Simulation summary

| Crystal | Space group | Theory | Energy above hull [meV/atom] | Cohesive energy [eV/atom] | States at Fermi level [per eV per atom] | Unenhanced Sommerfeld coefficient [mJ/(mol K²)] | Density [g/cm³] | measured |
|---|---|---|---|---|---|---|---|---|
| elemental chromium (Cr) | Im3̄m | DFT (r2SCAN) | 0.0 | 3.49 | 0.10 | 0.24 | 6.65 | cohesive energy = 396.6 kJ/mol, or 4.11 eV per atom (298 K), Sommerfeld coefficient = 1.4 mJ/(mol K²) (bcc), density = 7.2 g/cm³ (bcc) |
| Ni₉Mn₂Nb | P4/mmm | DFT (r2SCAN) | 15 | 4.78 | 0.52 | 14.8 | 8.78 | - |